Ni21Cd5In9Sb7 (P-6) was studied in DFT-r2SCAN (remark: the magnetic order is undecided), where its largest site-resolved magnetic moment equals 0.13 μ_B, its Js equals 0.04 T, its absolute DOS spin polarization at EF equals 16 % and its energy of the lowest non-ferromagnetic order relative to the ferromagnetic state equals 1 meV per magnetic atom.

MgTi2Ta (P4/mmm) was studied in DFT-r2SCAN, where its density of electronic states at εF equals 1.06 per eV per atom.

RbNdW2O8 (C2/c) was studied in DFT-r2SCAN (remark: 4f levels left out), where its calculated bandgap energy equals 4.23 eV.

BaIr2BP (I4mm) was studied in DFT-r2SCAN, where its single-crystal elastic constant C11 equals 265 GPa, its single-crystal elastic constant C12 equals 110 GPa, its single-crystal elastic constant C13 equals 47.9 GPa, its single-crystal elastic constant C33 equals 128 GPa, its single-crystal elastic constant C44 equals 38.1 GPa and its single-crystal elastic constant C66 equals 142 GPa.

Within DFT-r2SCAN, Ca3Cu7Ge4 (Imm2) is found to have a width of the hyperbolic frequency range of 0.00 eV and a mean imaginary part of the interband dielectric function from 800 to 2500 nm of 29.

Within r²SCAN+rVV10, Rb4MgO3 (P21/c) is found to have a magnetic moment of 0.00 μB/atom.

Within a learned potential, Sc-doped SiO2 glass (21 cation % Sc) is found to have a mass density ρm of 2.425 g/cm³, a total atomic number density of 68.252 atoms/nm³ and an average coordination number of the cations of 4.247.

K2Sc2Sb2S (I4/mmm) was studied in r²SCAN+rVV10, where its K 3p electron count per atom (filled states) equals 6.0, its EF-referenced center of mass of the occupied K 3p partial DOS equals -14.78 eV, its Sc 3d electron count per atom (filled states) equals 1.8, its EF-referenced center of mass of the occupied Sc 3d partial DOS equals -2.75 eV, its Sb 5s electron count per atom (filled states) equals 1.7 and its EF-referenced center of mass of the occupied Sb 5s partial DOS equals -8.65 eV.

WInO4 (Cmmm) (+2% (001) biaxial strain) was studied in DFT-PBEsol, where its lowest ω_opt(Γ) (< 0 if imaginary) equals 102.0 1/cm.

Zr4InSbN2 (P-6m2) was studied in DFT-r2SCAN, where its ωp equals 3.64 eV, its root mean square (RMS) electron velocity on the Fermi surface equals 4.22 ×10⁵ m/s, its bulk resistivity × electron mean free path equals 17.1 ×10⁻¹⁶ Ω m², its ħω_p,min equals 2.29 eV, its largest principal plasma frequency equals 4.15 eV and its resistivity × MFP along the best axis equals 13.1 ×10⁻¹⁶ Ω m².

the SrCl2(111)/HfS2(0001) heterojunction was studied in r²SCAN+rVV10 with HSE06 band edges, where its valence band offset of SrCl2 with respect to HfS2 equals -1.45 eV and its conduction band offset of SrCl2 with respect to HfS2 equals 3.35 eV.

MgZn2Se3 (Cc) was studied in HSEsol (remark: without LO-TO splitting), where its highest-frequency Γ mode without LO–TO splitting equals 301 1/cm.

TiTaCo6 (Fm-3m) was studied in DFT-r2SCAN, where its modulus of elasticity in shear equals 56 GPa and its Young's modulus equals 155 GPa.

Within r²SCAN+D3(BJ), a sheet of Zr2SSeTe2 (Pm) (4 layers) is found to have an energy of cleavage of 0.37 J m⁻².

KCl(100) on a SiC(110) (F-43m) substrate, coincidence cell 2 was studied in r²SCAN+rVV10, where its work of separation W_sep equals 0.628 J m⁻², its closest atomic contact across the interface equals 2.30 Å and its interface dipole equals -2.41 eV.

An ultrathin sheet of AsS2 (C2) (N = 3 layers) was studied in HSE06+D3, where its energy of cleavage equals 0.21 J m⁻².

Sr2Mn3Sb2O2 (I4/mmm) was studied in DFT-r2SCAN, where its single-crystal elastic constant C11 equals 122 GPa, its single-crystal elastic constant C12 equals 51.9 GPa, its single-crystal elastic constant C13 equals 30.8 GPa, its single-crystal elastic constant C33 equals 84.7 GPa, its single-crystal elastic constant C44 equals 40.5 GPa and its single-crystal elastic constant C66 equals 54.3 GPa.

Pt5Zn2Al (Pbam) was studied in PET-OMat-S (machine-learned potential), where its cell volume per atom equals 14.9 Å3/atom.

Ta8B11 (Imm2) was studied in DFT-r2SCAN, where its calculated bandgap energy equals 0.00 eV.

C8H20AsLiO4 (C2/c) (at 3 gigapascals) was studied in r²SCAN+rVV10, where its magnetic moment equals 0.06 μB/atom.

RbTl2USe4 (P2/m) was studied in r²SCAN+rVV10, where its electron m* (∥ b) equals 3.0 m_e and its conduction-band effective mass along the bc-plane normal equals 17 m_e.

Within DFT-HSE06, Mg on Ga's site in amorphous Ga2O3 (remark: this method failed its lab check; a learned potential made the glass) is found to have a std. dev. of the 0/-1 charge transition level (above VBM, over sites) of 0.09 eV.

SrCaB12 (P4/mmm) was studied in DFT-r2SCAN, where its ⟨V_Bader⟩(Sr) equals 16.6 Å³, its ⟨V_Bader⟩(Ca) equals 13.2 Å³ and its ⟨V_Bader⟩(B) equals 9.5 Å³.

N-type carriers in CuScZrSe4 (Imma) was studied in r²SCAN with spin–orbit coupling (remark: The undoped crystal's own electrons and holes change the coefficient by 10 μV/K or more up to 10¹⁹ per cm³ at 300 K, up to 10²⁰ at 600 K and up to 10²⁰ at 900 K, and the second set's often at heavier doping and lower temperature too. Those values, of which some even have their sign reversed, hang on the overlap, and on giving electrons and holes the same relaxation time. r2SCAN can close a real gap. HSE06 gives these bands a gap of 0.31 eV), where its largest ratio of power factor to scattering time at 300 K equals 5.3 ×10¹⁰ W/(m K² s), its largest ratio of power factor to scattering time at 600 K equals 19 ×10¹⁰ W/(m K² s) and its largest ratio of power factor to scattering time at 900 K equals 36 ×10¹⁰ W/(m K² s).

Within PET-OMat-S (machine-learned potential), NaGeSb (P63mc) (+1% (0001) biaxial strain) is found to have a lowest ω_opt(Γ) (< 0 if imaginary) of 29.52 1/cm.

Within PET-OMat-S (machine-learned potential), GeTe2 (Pa-3) (on the lattice of PbTe2) is found to have a K0 of 12 GPa.

Within DFT-r2SCAN, B19 MoIr (+1% (001) biaxial strain) is found to have a lowest ω_opt(Γ) (< 0 if imaginary) of 75.34 1/cm.

a Ca3STe2(10-10) slab (P63/mmc) (11.0 Å thin film) was studied in DFT (LDA) (remark: doubtful: the cells may differ in a second way, such as a distortion that only some of them made, so their differences needn't come from the stated change), where its surface EA equals 3.91 eV.

TiS3 (Cmcm) was studied in r²SCAN with spin–orbit coupling (remark: The undoped crystal's own electrons and holes change the coefficient by 10 μV/K or more up to 10¹⁹ per cm³ at 600 K and up to 10¹⁹ at 900 K, and the second set's often at heavier doping and lower temperature too. Those values hang on the gap, and on giving electrons and holes the same relaxation time. r2SCAN usually makes a gap too narrow. HSE06 gives these bands a gap of 1.00 eV), where its intrinsic electrical conductivity divided by the relaxation time at 300 K equals 0.00063 ×10¹⁸ per Ω m s, its intrinsic electrical conductivity divided by the relaxation time at 600 K equals 0.093 ×10¹⁸ per Ω m s and its intrinsic electrical conductivity divided by the relaxation time at 900 K equals 0.63 ×10¹⁸ per Ω m s.

P-type transport in BaPt2S4 (P21/m) was studied in r²SCAN with spin–orbit coupling (remark: The undoped crystal's own electrons and holes change the coefficient by 10 μV/K or more up to 10¹⁸ per cm³ at 900 K, and the second set's often at heavier doping and lower temperature too. Those values hang on the gap, and on giving electrons and holes the same relaxation time. r2SCAN usually makes a gap too narrow. HSE06 gives these bands a gap of 2.12 eV), where its largest ratio of power factor to scattering time at 300 K equals 17 ×10¹⁰ W/(m K² s), its largest ratio of power factor to scattering time at 600 K equals 25 ×10¹⁰ W/(m K² s) and its largest ratio of power factor to scattering time at 900 K equals 29 ×10¹⁰ W/(m K² s).

MnNiRh3 (Pnma) was studied in DFT-r2SCAN, where its calculated bandgap energy equals 0.00 eV.

Rb3Cu2Cl7 (Ccce) was studied in r²SCAN+rVV10, where its a-axis hole effective mass equals 0.70 m_e and its mh* (∥ c) equals 0.70 m_e.